First-principles data

We ran DFT-r2SCAN on orthorhombic Au2La5Si2 (#64) and found that its energy above hull is 36 meV/atom, its cohesive energy is 4.74 eV/atom, its states at Fermi level is 0.86 per eV per atom, its unenhanced Sommerfeld coefficient is 18.36 mJ/(mol K²), its density is 7.43 g/cm³ and its formation energy with spin-orbit coupling is -0.776 eV/atom.

When ZrCu4Al8 (I4/mmm) is calculated with DFT-r2SCAN, the energy above hull is 35 meV/atom, the cohesive energy is 4.14 eV/atom, the states at Fermi level is 0.27 per eV per atom, the unenhanced Sommerfeld coefficient is 8.2 mJ/(mol K²) and the density is 4.96 g/cm³.